Computed values

Mg2ZnP2 [P3m1], (11-20) slab; the study of adsorption in HSE06+D4 (starting from r2SCAN+rVV10's structures); CO adsorption energy (HSE06+D4): -0.43 eV
PdSnS [Pca2_1], (010) slab, slab: large; the study of adsorption in HSE06+D4 (starting from r2SCAN+rVV10's structures); CO adsorption energy (HSE06+D4): -0.84 eV
ZnBeTeSe [R3m], (11-20) surface, slab: large; the study of adsorption in HSE06+D4 (starting from r2SCAN's structures); CO adsorption energy (HSE06+D4): -0.82 eV